Computed values

Ag2 In1 Ti6 in I4/mmm, non-spin-polarized by r²SCAN => density 6.48 g/cm³, cohesive energy 4.12 eV/atom, states at Fermi level 0.693 per eV per atom
Lu1 Os1 Re1 in Imma, non-spin-polarized by r²SCAN => formation energy -0.4 eV per atom
B1 Dy1 Pt2 in P6$_2$22 by GGA-PBE (remark: 4f levels left out) => calculated band gap 0.0 eV
YAlTe in P4/nmm by r²SCAN+rVV10 => density 5.14 g/cm³, energy above competing phases 288 meV/atom, cohesive energy 4.39 eV/atom, states at Fermi level 0.45 per eV per atom
As1 Mo1 O9 Si2 in Ccce by r²SCAN+U => density 3.66 g/cm³
Ag3 Ta1 Te4 in P$\bar{4}$3m by r²SCAN+rVV10 => net magnetic moment 0.0 μB per atom
B2 F8 Li1 Na1 in C2/m by r²SCAN => density 2.52 g/cm³, energy above competing phases 2 meV/atom, cohesive energy 5.01 eV/atom
Ce1 Li2 S3 in Cmmm by r²SCAN+rVV10 => density 3.20 g/cm³, energy above competing phases 39 meV/atom, cohesive energy 4.55 eV/atom
Ba–O in 10 nm of Ga21In15N36 by VASP (PBE+U) => level above the valence edge 0.5556 eV, barrier to electron capture 0.514 eV, internal quantum efficiency at 1000 A/cm² 48.1 %
S1 Se3 Th2 in P2$_1$/m by r²SCAN+rVV10 => formation energy -2.1 eV per atom
L12 Pt$_3$Al by r²SCAN => volume 15 Å³ per atom
PtTe2 in P-3m1 by r²SCAN+D4 => exfoliation energy 23.1 meV/Å²
Al1 Ge3 La1 Ru4 in I4mm by r²SCAN => density 8.91 g/cm³, energy above competing phases 52 meV/atom, cohesive energy 5.51 eV/atom, states at Fermi level 0.56 per eV per atom
Ca1 In5 Rh1 in P4/mmm by phonons alone in r²SCAN, at 300 K => mean free path of electrons at 300 K in r2SCAN 11.4 nm
InTe in Fm-3m, -2% biaxial strain in the (111) plane by GGA-PBEsol => resistivity at 300 K 17 μΩ cm
As3 K2 Mo3 in P$\bar{6}$m2 by GGA-PBE => density 4.82 g/cm³, energy above competing phases -44 meV/atom, cohesive energy 4.05 eV/atom, states at Fermi level 0.48 per eV per atom
N2 Na1 Ta1 in R$\bar{3}$m by GGA-PBE => mean electron effective mass 0.63 electron masses
Lu1 O4 P1 in P4/nbm by r²SCAN => density 7.17 g/cm³, energy above competing phases 154 meV/atom, cohesive energy 6.29 eV/atom [expt.: Lu1 O4 P1 (I41/amd): density 6.53 g/cm³]
zincblende SnGe, biaxial ε$_∥$ = -3%, (001) plane by WC => density of states within about 0.2 eV of the Fermi level 0.049 states/eV per atom, energy relative to the unstrained cell 14.68 meV/atom, mean in-plane stress, positive in tension -2.821 GPa
K1 Na2 P2 Rb3 in P3m1 by an optimally tuned hybrid (PBE-based) => tuned share of exact exchange at short range 26.8 %, spread of the Wannier function that it's tuned on 4.17 Å²
TaW2 in P-3m1 by GGA-PBEsol => density 18.74 g/cm³, mean distance to the nearest neighbour 2.753 Å, lattice constant a 4.506 Å, lattice constant c 2.765 Å, mean distance from the Ta site to its 8 nearest neighbours 2.766 Å
alpha-Sn in Fd-3m, -1% biaxial strain in the (001) plane by GGA-PBEsol => density 5.718 g/cm³, mean distance to the nearest neighbour 2.819 Å, shortest distance from Sn to its first shell of neighbours 2.819 Å, longest distance from Sn to its first shell of neighbours 2.819 Å [expt.: unstrained Sn (grey, diamond, Fd-3m): density 5.75 g/cm³ (298 K)]
θ-TaN, uniaxially strained by +1.5% along [1$\bar{1}$00] by LDA (VWN) => density of states within about 0.2 eV of the Fermi level 0.037 states/eV per atom
zincblende BeSe, 8 GPa by LDA => bulk modulus 114 GPa [expt.: BeSe (zincblende, F-43m) at ambient pressure: bulk modulus 92 GPa]
Ag1 Gd1 Ge1 Pd6 in F$\bar{4}$3m by a learned potential, on a structure that the potential relaxed and DFT didn't => volume by a learned potential, on a structure that it relaxed and DFT didn't 16.98 Å³ per atom, formation energy by a learned potential, on a structure that it relaxed and DFT didn't -0.458 eV per atom, energy above rivals by a learned potential, on a structure that it relaxed and DFT didn't 160 meV per atom
rock-salt SrSe in Fm-3m, -2.4% uniaxial strain along [001] by GGA-PBEsol => lowest optical phonon at the zone centre (negative if imaginary) 131.2 cm⁻¹, mean electronic relative permittivity 5.454, long-wavelength refractive index (mean over directions) 2.335, birefringence (extraordinary less ordinary index) 0.015 [expt.: unstrained SrSe (Fm-3m): electronic permittivity 4.24, refractive index 2.22 (at 589 nm)]
C1 N2 Nb1 Ti2 in P3m1 by GGA-PBEsol => resistivity at 300 K 23 μΩ cm
Be1 Cs2 Cu1 F6 in Pc by r²SCAN => formation energy -2.8 eV per atom
zircon-type LuVO$_4$ in I4$_1$/amd by r²SCAN => mean electron effective mass 1.17 electron masses
BeMn2Si2O7 in P-421m by r²SCAN+U+rVV10 => density 3.81 g/cm³, energy above competing phases 62 meV/atom
I2 K1 Li1 in Pna2$_1$ by r²SCAN => electronic permittivity by r2SCAN 2.90
Nb1 W2 in P$\bar{3}$m1 by GGA-PBEsol => lowest optical phonon at the zone centre (negative if imaginary) 156.4 cm⁻¹, resistivity from phonons at 300 K (in the basal plane) 3.591 μΩ cm, resistivity from phonons at 300 K (along c) 3.732 μΩ cm, electron-phonon coupling constant λ 0.204, electrons' mean free path at 300 K 23.22 nm